First-principles data

MS2 gives Cu2PbO2 (C2/c, No. 15) a conventional cell volume of 292.0 Å³, a number of formula units Z of 4 and a volume per atom of 14.60 Å³.

r²SCAN gives B2 RhGa (Pm-3m) a unit cell volume (Z = 1) of 27.12 Å³ and a volume per atom of 13.56 Å³.

TM predicts that CuPt2Hf (I4/mmm, No. 139) has a cell volume V of 121.3 Å³, a number of formula units Z of 2 and a volume per atom of 15.16 Å³.

GGA-PBEsol gives Ta2MoPt5 (Cmmm) a cell volume V (16 atoms) of 246.3 Å³.

GGA-PBEsol gives KCsSe (P4/nmm, No. 129) a unit cell volume of 231.0 Å³ and a number of formula units Z of 2.

GGA-PBE gives MgCd2ZnSe4 (Pm) a unit cell volume of 220.0 Å³ and a number of atoms in the cell of 8.

PET-MAD-S 1.6 (machine-learned potential) gives GeSiN2O (Cm, No. 8) a unit cell volume of 128.7 Å³ and a number of formula units Z of 2.

GGA-PBE predicts that CSi7 (P-43m) has a volume of the unit cell (Z = 1) of 140.2 Å³.